Formula  Space group  Theory  Result
Sr2YMoO6  P21/c  r2SCAN+U  rms displacement along one axis at 298 K (Sr) 0.090 Å; rms displacement along one axis at 298 K (Y) 0.064 Å; rms displacement along one axis at 298 K (Mo) 0.057 Å; rms displacement along one axis at 298 K (O) 0.093 Å
Ca$_2$TiSnSi$_2$O$_{10}$  P$\bar{1}$  r²SCAN  rms displacement along one axis at 298 K (Ca) 0.117 Å; rms displacement along one axis at 298 K (Ti) 0.065 Å; rms displacement along one axis at 298 K (Sn) 0.060 Å; rms displacement along one axis at 298 K (Si) 0.061 Å; rms displacement along one axis at 298 K (O) 0.081 Å